Compound; Space group; Theory; Remark; Mixing enthalpy with respect to Fm-3m HfC and Fm-3m HfN [meV/atom]
CHf4N3; Pm-3m, cubic; r2SCAN; doubtful: it includes the strain energy of another functional's geometry; -46.07